Calculated properties

[r2SCAN+rVV10] Rb2K3LiI6 (C2/m): average Rb Bader charge = 0.81 e, average K Bader charge = 0.83 e, average Li Bader charge = 0.93 e, average I Bader charge = -0.84 e
[r2SCAN] Na2Al2TeS3 (C2): density = 2.69 g/cm³, energy relative to competing phases = 13 meV per atom, energy of cohesion = 3.82 eV/atom
[PET-OMAD-S (machine-learned potential)] AlW5 (C2/m): B_0 = 254 GPa
[PBEsol] MnIrPtGa (I-4m2), Cd substituting for Ga, 1 in 8: electronic density of states near the Fermi level (within about 0.4 eV) = 0.336 states/eV per atom, spin polarization around the Fermi energy = -6.26 %, total magnetization of the cell = 0.320 Bohr magnetons, largest local magnetic moment (spin contribution) = 3.530 Bohr magnetons